First-principles data

## Ga5La3SrSi in Amm2
r2SCAN results
net magnetic moment per formula unit: 0.00 μB

## Si24O50 in P4/mmm
r2SCAN results
remark: the magnetic order is undecided
total magnetic moment: 1.00 μB per formula unit

## RuFeHfSr3O9 in P3m1
HSE06 results
remark: another spin order may be lower
total magnetic moment: 4.00 μB per formula unit

## L10 PdFe
PBEsol results
total magnetic moment per formula unit: 3.22 μB

## PtNiCo4Fe2B4 in Amm2
rMS-RPBEl results
remark: another spin order may be lower
net magnetic moment: 10.92 μB per formula unit

## SnOF2 in C2/c
r2SCAN results
total spin moment: 0.00 μB per formula unit

## orthorhombic MnP
PBE results
remark: other calculations of this phase find no net moment
total spin moment per formula unit: 1.40 μB

## Sc4Al3C6 in P63/mmc
r2SCAN results
remark: the magnetic order is undecided
magnetic moment: 0.00 μB/formula unit

## Pd2BaLi4 in P42/mnm
r2SCAN results
magnetic moment: 0.00 μB per formula unit

## Co2LaP2 in P4/nmm
HSE06 results
total spin moment per formula unit: 1.15 μB

## TaCsO2F2 in P4/mmm
HSE06 results
total magnetic moment: 0.00 μB per formula unit

## SnCsCl3 in Cmc21
r²SCAN+rVV10 results
total magnetic moment: 0.00 μB per formula unit

## AlIn2I7 in P1
r²SCAN+rVV10 results
net magnetic moment per formula unit: 0.00 μB

## VTaGe2 in R-3m
PBEsol results
remark: not the ground state
magnetic moment: 0.84 μB per formula unit

## Sn7Ge24MoTe32 in R3m
r²SCAN+rVV10 results
net magnetic moment: 3.85 μB/formula unit

## FeCuOS in P4/nmm
PBE results
remark: another spin order may be lower
magnetic moment: 4.06 μB/formula unit

## NiPd in Pm-3m
PBEsol results
remark: another spin order may be lower
net magnetic moment: 1.03 μB per formula unit

## Ti2Nb2CuZn in Pmma
r2SCAN results
magnetic moment per formula unit: 0.00 μB

## yavapaiite-type BaGeP2O8 in C2/m
r²SCAN0 results
net moment per formula unit: 0.00 μB

## InCd7Na12 in Cm
r²SCAN+rVV10 results
magnetic moment: 0.00 μB per formula unit

## IrFe3 in Fm-3m
r2SCAN results
magnetic moment: 9.58 μB/formula unit

## TlIn3Se4 in I422
r2SCAN results
net magnetic moment per formula unit: 0.00 μB

## Al2Fe3MnB4 in Cm
PBEsol results
remark: another spin order may be lower
magnetic moment: 4.29 μB per formula unit

## Hf4La3N3 in P21/m
r2SCAN results
remark: the magnetic order is undecided
net magnetic moment per formula unit: 0.09 μB